Computed values

When Ti2S (Pnnm, #58) is calculated with r2SCAN, the isochoric heat capacity CV at T = 50 K is 5.7 J/(mol K), the isochoric heat capacity CV at T = 100 K is 27.9 J/(mol K), the isochoric heat capacity CV at T = 200 K is 55.5 J/(mol K), the isochoric heat capacity CV at T = 298 K is 64.8 J/(mol K), the isochoric heat capacity CV at T = 600 K is 72.3 J/(mol K) and the isochoric heat capacity CV at T = 1000 K is 73.8 J/(mol K).
When Sr2CaS3 (P-3m1) is calculated with PBEsol, the lowest ω_opt(Γ) (< 0 if imaginary) is 92.54 cm-1, the average linear CTE at 300 K is 13.35 10⁻⁶/K, the linear thermal expansivity normal to the c-axis at 300 K is 13.41 10⁻⁶/K, the linear thermal expansion coefficient parallel to the c axis at 300 K is 13.21 10⁻⁶/K, the Gruneisen gamma at 300 K is 1.443 and the Cp(300 K) is 143.16 J/(mol K).
When La4AuSe3 (P2/c, #13) is calculated with r2SCAN+rVV10, the E_hull is 33 meV per atom, the cohesive energy (E_coh) is 5.49 eV per atom, the D(EF) is 0.73 per eV per atom, the band value of the electronic specific heat coefficient is 13.68 mJ/(mol K²), the mass density is 7.16 g/cm³ and the energy of formation including the spin-orbit interaction is -1.901 eV per atom.
When Sc2SnS5 (C2/m, #12) is calculated with a learned potential, quasi-harmonic to first order, at constant pressure, without any electrons' part, on a structure that the potential relaxed and DFT didn't, the heat capacity at constant pressure at 300 K by a learned potential is 180.8 J/(mol K).
We ran r2SCAN+rVV10 on Sr2CaAl2Sb4 (C2/m) and found that its E_hull is 36 meV per atom, its cohesive energy (E_coh) is 3.59 eV per atom, its D(EF) is 0.02 per eV per atom, its band value of the electronic specific heat coefficient is 0.54 mJ/(mol K²), its mass density is 4.63 g/cm³ and its energy of formation including the spin-orbit interaction is -0.841 eV per atom.
When MoPbO2 (P3m1, #156) is calculated with PBEsol+DMFT, the γ is 6.520 mJ/(mol K²).
When full-Heusler Fe2TaAl (Fm-3m, #225) is calculated with r2SCAN, the isochoric heat capacity CV at T = 50 K is 9.6 J/(mol K), the isochoric heat capacity CV at T = 100 K is 38.8 J/(mol K), the isochoric heat capacity CV at T = 200 K is 74.8 J/(mol K), the isochoric heat capacity CV at T = 298 K is 87.2 J/(mol K), the isochoric heat capacity CV at T = 600 K is 96.4 J/(mol K) and the isochoric heat capacity CV at T = 1000 K is 98.4 J/(mol K).
When ScVPt6 (P4/mmm, #123) is calculated with r2SCAN, the E_hull is 2 meV per atom, the cohesive energy (E_coh) is 6.17 eV per atom, the D(EF) is 0.58 per eV per atom, the band value of the electronic specific heat coefficient is 10.96 mJ/(mol K²), the mass density is 17.22 g/cm³ and the energy of formation including the spin-orbit interaction is -0.798 eV per atom.
We ran r2SCAN on Sc2Rh3Zn2 (C2/m, #12) and found that its E_hull is 91 meV per atom, its cohesive energy (E_coh) is 4.65 eV per atom, its D(EF) is 0.41 per eV per atom, its band value of the electronic specific heat coefficient is 6.79 mJ/(mol K²) and its mass density is 8.04 g/cm³.
We ran PBEsol+DMFT on Ti5Si (R32, #155) (external pressure of 7.5 GPa) and found that its γ is 13.344 mJ/(mol K²).
We ran PBEsol+DMFT on MnFeAl4 (P4/mmm, #123) and found that its γ is 32.772 mJ/(mol K²).
When C40 NbSi2 (P6222) is calculated with r2SCAN with the coupling to phonons, the r2SCAN Sommerfeld coefficient is 3.14 mJ/(mol K²). As measured, it has a Sommerfeld coefficient of 3.45 mJ/(mol K²) (low-temperature specific heat).
We ran a learned potential, harmonic, on a structure that the potential relaxed and DFT didn't on Zr3Ti2TaO (Fd-3m, #227) (element: Ta) and found that its upper edge divided by lower edge of the lowest-frequency gap in the phonon spectrum computed with a machine-learning force field (1 without a gap) is 1.09, its ZPE (MLIP) is 34.6 meV per atom, its vibrational entropy at 298 K from a machine-learning potential is 228.2 J/(mol K), its Ta phonon band center (MLIP) is 77 cm-1 and its √⟨u²⟩ per Cartesian direction for Ta at T = 298 K (machine-learned force field) is 0.155 Å.
When h-TiAl2 is calculated with r2SCAN, the isochoric heat capacity CV at T = 50 K is 5.1 J/(mol K), the isochoric heat capacity CV at T = 100 K is 27.3 J/(mol K), the isochoric heat capacity CV at T = 200 K is 55.5 J/(mol K), the isochoric heat capacity CV at T = 298 K is 65.1 J/(mol K), the isochoric heat capacity CV at T = 600 K is 72.3 J/(mol K) and the isochoric heat capacity CV at T = 1000 K is 73.8 J/(mol K).
When B2 ScRu (Pm-3m) is calculated with PET-OMAD-S (machine-learned potential), the average linear CTE at 300 K is 9.007 10⁻⁶/K, the Gruneisen gamma at 300 K is 1.557, the Cp(300 K) is 47.28 J/(mol K) and the S at 298.15 K is 62.12 J/(mol K).
When Ba3PAt2 (C2/m, #12) is calculated with r2SCAN+rVV10, the E_hull is 0.0 meV per atom, the D(EF) is 0.49 per eV per atom, the band value of the electronic specific heat coefficient is 6.90 mJ/(mol K²), the mass density is 5.69 g/cm³ and the energy of formation including the spin-orbit interaction is -1.463 eV per atom.
We ran r2SCAN on Ba2BiAlO6 (Fm-3m, #225) and found that its isochoric heat capacity CV at T = 50 K is 36 J/(mol K), its isochoric heat capacity CV at T = 100 K is 99 J/(mol K), its isochoric heat capacity CV at T = 200 K is 175 J/(mol K), its isochoric heat capacity CV at T = 298 K is 208 J/(mol K), its isochoric heat capacity CV at T = 600 K is 237 J/(mol K) and its isochoric heat capacity CV at T = 1000 K is 245 J/(mol K).
When SrZn2In3 (C2/m) is calculated with r2SCAN, the E_hull is 80 meV per atom, the cohesive energy (E_coh) is 2.27 eV per atom, the D(EF) is 0.33 per eV per atom, the band value of the electronic specific heat coefficient is 4.68 mJ/(mol K²) and the mass density is 6.39 g/cm³.
When TiFe4Pd (F-43m) is calculated with PBEsol+DMFT, the γ is 175.38 mJ/(mol K²).
When AgS2 (Pa-3, #205) is calculated with PBEsol, the lowest ω_opt(Γ) (< 0 if imaginary) is 65.29 cm-1, the average linear CTE at 300 K is 13.39 10⁻⁶/K, the Gruneisen gamma at 300 K is 1.451, the Cp(300 K) is 70.71 J/(mol K) and the S at 298.15 K is 103.05 J/(mol K).
We ran PBEsol+DMFT on Co4Ga3Pb (P4/mmm) (on the lattice of Co4Ga3Ge) and found that its γ is 21.080 mJ/(mol K²).
We ran r2SCAN, harmonic, at constant volume on Ta5N6 (P6_3/mcm, #193) and found that its molar heat capacity at constant volume at 298 K (harmonic, r²SCAN) is 202 J/(mol K).
We ran r2SCAN on DyRhGe2 (Immm, #71) and found that its E_hull is 0.0 meV per atom, its D(EF) is 0.25 per eV per atom, its band value of the electronic specific heat coefficient is 2.32 mJ/(mol K²) and its mass density is 9.12 g/cm³.
We ran r2SCAN+rVV10 on non-crystalline AsTeSe (atomic ratio As:Te:Se = 31:17:52) (remark: a learned potential made the glass) and found that its S_vib(300 K) is 5.29 k_B per atom and its zero-point energy is 24.0 meV per atom.
We ran r2SCAN on Cu5Sn4 with Ni on 6 of 15 Cu sites and Pb on 2 of 12 Sn sites and found that its volume change relative to the constituent elements is -8.84 %, its enthalpy of formation is -0.112 eV/atom and its decomposition energy (compound minus competing phases) is 0.025 eV/atom.
When the (100) surface of Hf4VN4 (I4/m) (6.9 Å film) is calculated with PBEsol+DMFT, the γ is 18.648 mJ/(mol K²).
When non-crystalline Hf–Ti–O (26.3 at.% Hf, 7 at.% Ti and 66.7 at.% O) is calculated with r2SCAN+rVV10 (remark: a learned potential made the glass), the S_vib(300 K) is 2.36 k_B per atom and the zero-point energy is 69.2 meV per atom.
We ran PBEsol+DMFT on TaNb6WC4 (P3m1, #156) ((0001)-plane biaxial strain: +0.5%) and found that its γ is 9.12 mJ/(mol K²).
We ran r2SCAN+rVV10 on La3AuN (Cmcm, #63) and found that its E_hull is 58 meV per atom, its cohesive energy (E_coh) is 5.25 eV per atom, its D(EF) is 0.75 per eV per atom, its band value of the electronic specific heat coefficient is 8.85 mJ/(mol K²), its mass density is 8.17 g/cm³ and its energy of formation including the spin-orbit interaction is -0.997 eV per atom.
When MgNb5O12 (C2, #5) is calculated with PBEsol+DMFT, the γ is 30.02 mJ/(mol K²).
When Co2NiAl (P4/mmm, #123) (external pressure of 6 GPa) is calculated with PBEsol+DMFT, the γ is 46.20 mJ/(mol K²).
When BaZrTeO6 (P-31c) is calculated with r2SCAN, the isochoric heat capacity CV at T = 50 K is 36.9 J/(mol K), the isochoric heat capacity CV at T = 100 K is 76.5 J/(mol K), the isochoric heat capacity CV at T = 200 K is 135.0 J/(mol K), the isochoric heat capacity CV at T = 298 K is 170.1 J/(mol K), the isochoric heat capacity CV at T = 600 K is 207.9 J/(mol K) and the isochoric heat capacity CV at T = 1000 K is 217.8 J/(mol K).